First-principles data

formula  space group  method  result
scandium silicide (Sc3Si2)  P4/mbm  r2SCAN  energy above the convex hull 54 meV/atom; atomisation energy per atom 5.05 eV per atom; density of states at the Fermi level 0.75 per eV per atom; bare Sommerfeld coefficient 8.85 mJ/(mol K²); calculated density 3.27 g/cm3
nickel manganese sulfide (NiMnS3)  R-3  r2SCAN  energy above the convex hull 75 meV/atom; atomisation energy per atom 3.98 eV per atom; density of states at the Fermi level 0.05 per eV per atom; bare Sommerfeld coefficient 0.55 mJ/(mol K²); calculated density 4.41 g/cm3
L21 MgNi2Sn  -  r2SCAN  energy above the convex hull 14 meV/atom; atomisation energy per atom 3.80 eV per atom; density of states at the Fermi level 0.48 per eV per atom; bare Sommerfeld coefficient 4.52 mJ/(mol K²); calculated density 7.58 g/cm3; energy of formation including the spin-orbit interaction -0.231 eV per atom
europium zinc phosphide (Eu2ZnP2)  Cmc2_1  r2SCAN  energy above the convex hull 0.0 meV/atom; atomisation energy per atom 3.69 eV per atom; density of states at the Fermi level 0.15 per eV per atom; bare Sommerfeld coefficient 1.75 mJ/(mol K²); calculated density 6.10 g/cm3
Nb-Ru-Au compound NbRuAu  Cmcm  r2SCAN  energy above the convex hull 39 meV/atom; atomisation energy per atom 5.57 eV per atom; density of states at the Fermi level 0.42 per eV per atom; bare Sommerfeld coefficient 3.00 mJ/(mol K²); calculated density 13.26 g/cm3; energy of formation including the spin-orbit interaction -0.198 eV per atom
lanthanum nickel copper germanide (La2NiCuGe2)  P-6m2  r2SCAN  energy above the convex hull 9 meV/atom; atomisation energy per atom 4.77 eV per atom; density of states at the Fermi level 0.41 per eV per atom; bare Sommerfeld coefficient 5.76 mJ/(mol K²); calculated density 6.96 g/cm3
strontium gadolinium iridium oxide (Sr2GdIrO6)  C2/m  r2SCAN  energy above the convex hull 5 meV/atom; atomisation energy per atom 5.73 eV per atom; density of states at the Fermi level 0.30 per eV per atom; bare Sommerfeld coefficient 7.1 mJ/(mol K²); calculated density 7.36 g/cm3; energy of formation including the spin-orbit interaction -2.571 eV per atom
Ti-Pd-Zn compound Ti4PdZn5  P4/mmm  r2SCAN  energy above the convex hull 63 meV/atom; atomisation energy per atom 3.31 eV per atom; density of states at the Fermi level 0.39 per eV per atom; bare Sommerfeld coefficient 9.3 mJ/(mol K²); calculated density 6.88 g/cm3
La-Zn-In compound La8ZnIn2  C2/m  r2SCAN  energy above the convex hull 26 meV/atom; atomisation energy per atom 3.75 eV per atom; density of states at the Fermi level 0.97 per eV per atom; bare Sommerfeld coefficient 25.3 mJ/(mol K²); calculated density 6.52 g/cm3
Hf-Ni-Ir compound HfNi2Ir  P4/mmm  r2SCAN  energy above the convex hull 0.0 meV/atom; atomisation energy per atom 6.32 eV per atom; density of states at the Fermi level 0.65 per eV per atom; bare Sommerfeld coefficient 6.16 mJ/(mol K²); calculated density 14.86 g/cm3; energy of formation including the spin-orbit interaction -0.619 eV per atom
Ti-Pt-Zn compound TiPt2Zn2  C2/m  r2SCAN  energy above the convex hull 79 meV/atom; atomisation energy per atom 4.48 eV per atom; density of states at the Fermi level 0.46 per eV per atom; bare Sommerfeld coefficient 5.35 mJ/(mol K²); calculated density 12.9 g/cm3; energy of formation including the spin-orbit interaction -0.662 eV per atom
Y-Mg compound YMg4  I4/m  r2SCAN  energy above the convex hull 69 meV/atom; atomisation energy per atom 2.21 eV per atom; density of states at the Fermi level 0.54 per eV per atom; bare Sommerfeld coefficient 6.40 mJ/(mol K²); calculated density 2.51 g/cm3
hafnium platinum antimonide (HfPtSb)  Pnma  r2SCAN  energy above the convex hull 251 meV/atom; atomisation energy per atom 5.56 eV per atom; density of states at the Fermi level 0.40 per eV per atom; bare Sommerfeld coefficient 2.79 mJ/(mol K²); calculated density 13.44 g/cm3; energy of formation including the spin-orbit interaction -0.680 eV per atom
Ag-Bi compound AgBi  P2_1/m  r2SCAN+rVV10  energy above the convex hull 125 meV/atom; atomisation energy per atom 2.73 eV per atom; density of states at the Fermi level 0.43 per eV per atom; bare Sommerfeld coefficient 2.04 mJ/(mol K²); calculated density 10.96 g/cm3; energy of formation including the spin-orbit interaction 0.143 eV per atom
Y-Cu-Zn compound YCuZn  P-6m2  r2SCAN  energy above the convex hull 21 meV/atom; atomisation energy per atom 3.49 eV per atom; density of states at the Fermi level 0.74 per eV per atom; bare Sommerfeld coefficient 5.25 mJ/(mol K²); calculated density 6.28 g/cm3
ordered Hf0.25Zr0.75As0.5P0.5  P3m1  r2SCAN  energy above the convex hull 0.0 meV/atom; atomisation energy per atom 5.96 eV per atom; density of states at the Fermi level 0.26 per eV per atom; bare Sommerfeld coefficient 1.24 mJ/(mol K²); calculated density 7.15 g/cm3; energy of formation including the spin-orbit interaction -1.464 eV per atom